DFT results

compound; space group; system; method; remark; result; experiment
hexagonal Zr4InB2Se; P-6m2; -; DFT (PBEsol); -; "lowest optical phonon at the zone centre (negative if imaginary) 70.54 cm⁻¹; resistivity from phonons at 300 K (in the basal plane) 32.80 μΩ cm; resistivity from phonons at 300 K (along c) 208.6 μΩ cm; electrons' mean free path at 300 K 4.148 nm"; -
Sc4RhAu2Zn; R-3m; -; DFT (r2SCAN); -; "elastic constant (C11) 173 GPa; elastic constant (C12) 89.6 GPa; elastic constant (C13) 72.8 GPa; elastic constant (C33) 194 GPa; elastic constant (C44) 29.4 GPa; elastic constant (C14) -8.4 GPa"; -
orthorhombic Gd3Pt; Pnma; -; DFT (r2SCAN); -; states at the Fermi level 0.86 per eV per atom; -
orthorhombic Ti2TaCo3; Imma; -; EAM (force field); -; "shear modulus (Hill average) 43.64 GPa; Young's modulus (Hill average) 119.3 GPa; Poisson's ratio (Hill average) 0.367; longitudinal speed of sound in a polycrystal 4.826 km/s; transverse speed of sound in a polycrystal 2.214 km/s; elastic Debye temperature 307.5 K"; -
tetragonal La4IrAg3; P4/mmm; -; DFT (r2SCAN); -; density 8.40 g/cm³; -
tetragonal CaIn4Zn2; I4/mmm; -; N12; -; formation energy -0.1 eV/atom; -
orthorhombic CrPd14As; Amm2; -; DFT (r2SCAN); -; "magnetisation 0.11 T; spin polarisation at Fermi level 29 %"; -
monoclinic iridium diphosphide; P21/c; Sb atom occupying a P lattice site (site 2 of 2), 6.25% Sb doping; hybrid DFT (HSE06); -; "calculated widest gap near the Fermi level 1.096 eV; calculated gap between filled and empty levels 1.096 eV"; undoped IrP2 (P21/c): optical gap 1.1 eV (300 K, direct)
SnSb2Te4(0001) covered by Ti3O(0001); -; -; r²SCAN+rVV10 with HSE06 band edges; this method failed a lab check: a barrier's change between two metals on one substrate; "electron barrier -0.29 eV; hole barrier 0.51 eV"; -
hexagonal Ta3Ga2C2; P63/mmc; -; DFT (r2SCAN); -; formation energy -0.5 eV/atom; -
rhombohedral ZnPtO3; R-3; p-type conduction; r²SCAN with spin–orbit coupling; -; "Seebeck coefficient at 600 K (doping 1e+18 per cm³) 807 μV/K; Seebeck coefficient at 600 K (doping 1e+19 per cm³) 609 μV/K; Seebeck coefficient at 600 K (doping 1e+20 per cm³) 411 μV/K; Seebeck coefficient at 600 K (doping 1e+21 per cm³) 215 μV/K"; -
Y3ONS2; C2/m; O vacancy, in the growth that favours it most; r²SCAN with HSE06 band edges; further charges may be stable; formation energy with Fermi level in mid gap -0.60 eV; -
Ba2Zn2P2O; C2/m; -; DFT (r2SCAN); -; "quadrupole coupling size (O) 4.55 MHz; highest NQR line (O) 1.37 MHz"; -
C2Cl4N3P; Cmcm; at 1 GPa; r²SCAN+D4; -; volume 18 Å³/atom; -
monoclinic Na2UTe2O10; C2/m; p-type conduction; r²SCAN with spin–orbit coupling; The holes are so heavy that they may hop rather than move in bands, which the calculation assumes; "Seebeck coefficient at 300 K (doping 1e+18 per cm³) 734 μV/K; Seebeck coefficient at 300 K (doping 1e+19 per cm³) 536 μV/K; Seebeck coefficient at 300 K (doping 1e+20 per cm³) 338 μV/K; Seebeck coefficient at 300 K (doping 1e+21 per cm³) 154 μV/K"; -
zinc blende ZnSe; -; O atom occupying a Se lattice site, growth conditions most conducive to defect formation; r²SCAN with HSE06 band edges; -; formation energy with Fermi level in mid gap 1.03 eV; -
tetragonal magnesium boron nitride; P4/mmm; +0.8% isotropic strain within the (001) plane; mBJ; -; calculated smallest direct gap 1.301 eV; -
hexagonal thallium indium diselenide; P63/mmc; -; r²SCAN+rVV10; -; "shear modulus 23 GPa; Young's modulus 59 GPa"; -
tetragonal Rb2TeO2F4; I4/m; ε_[001] = -0.8%, uniaxial; DFT (PBEsol); -; static dielectric constant 6; -
monoclinic MnAl2Se2S2; C2; -; DFT (r2SCAN); -; "vibrational free energy (50 K) 42 meV/atom; vibrational free energy (100 K) 39 meV/atom; vibrational free energy (200 K) 23 meV/atom; vibrational free energy (600 K) -121 meV/atom; vibrational free energy (1000 K) -337 meV/atom"; -
orthorhombic Sc7Ge2Te2; Imm2; -; DFT (r2SCAN); -; "shear modulus 43.3 GPa; Young's modulus 109 GPa; Poisson ratio 0.26; density 4.81 g/cm³; hydrostatic bulk modulus 77.4 GPa; universal anisotropy index 0.36"; -
rhombohedral Sr3InRhO6; R-3c; p-type conduction; HSE06 with spin–orbit coupling; -; "Seebeck coefficient at 900 K (doping 1e+18 per cm³) 811 μV/K; Seebeck coefficient at 900 K (doping 1e+19 per cm³) 613 μV/K; Seebeck coefficient at 900 K (doping 1e+20 per cm³) 414 μV/K; Seebeck coefficient at 900 K (doping 1e+21 per cm³) 215 μV/K"; -
tetragonal V4Nb4Mo; I4/mmm; -; MS-B86bl; -; density of states within about 0.2 eV of the Fermi level 1.422 states/eV per atom; -
Pd2PtBi2; R-3m; -; DFT (r2SCAN); -; "field gradient Vzz (Pd) -5.26 ×10²¹ V/m²; field gradient's asymmetry (Pd) 0.00; quadrupole coupling size (Pd) 83.9 MHz; highest NQR line (Pd) 25.2 MHz; field gradient Vzz (Bi) 5.06 ×10²¹ V/m²; field gradient's asymmetry (Bi) 0.00"; -